Simulation summary

When Pt8Cu2Sb [C2/m, No. 12] is calculated with r²SCAN, the density of states at the Fermi energy is 0.79 per eV per atom.
When In2AmTe4 [Cccm, No. 66] is calculated with r2SCAN+rVV10, the density of states at the Fermi energy is 0.077 per eV per atom.
When Na2ThPa2Te6 [C2/m] is calculated with r2SCAN+rVV10, the density of states at the Fermi energy is 0.60 per eV per atom.
When Sc8CoAu2 [C2/m, No. 12] is calculated with r²SCAN, the density of states at the Fermi energy is 0.49 per eV per atom.
When MgRh2Ir [Cmmm, No. 65] is calculated with r²SCAN, the density of states at the Fermi energy is 0.77 per eV per atom.
When SrMo6Te8 [R-3, No. 148] is calculated with r2SCAN+rVV10, the density of states at the Fermi energy is 0.44 per eV per atom.
We ran r²SCAN on Ti5Mo [P-1, No. 2] and found that its density of states at the Fermi energy is 1.10 per eV per atom.
We ran r²SCAN on Sr4Pd2Ag5 [P2/m, No. 10] and found that its density of states at the Fermi energy is 0.37 per eV per atom.
We ran r²SCAN on VWCrMn [F-43m] and found that its density of states at the Fermi energy is 0.36 per eV per atom.
We ran r²SCAN on ScMg15 [P-6m2, No. 187] and found that its density of states at the Fermi energy is 0.45 per eV per atom.
We ran r2SCAN+rVV10 on Sn5GeSb4 [I4/mmm] and found that its density of states at the Fermi energy is 0.44 per eV per atom.
We ran r²SCAN on Mn5Co4Ru [P4/mmm] and found that its density of states at the Fermi energy is 0.69 per eV per atom.
When MgPd2ZnGa [P21/m] is calculated with r²SCAN, the density of states at the Fermi energy is 0.25 per eV per atom.
When Ta5Mo [P2/m, No. 10] is calculated with r²SCAN, the density of states at the Fermi energy is 1.00 per eV per atom.
When AgPtTe4 [P2/m] is calculated with r2SCAN+rVV10, the density of states at the Fermi energy is 0.41 per eV per atom.
When Ag3SiSe4 [I-42m, No. 121] is calculated with r2SCAN+rVV10, the density of states at the Fermi energy is 0.96 per eV per atom.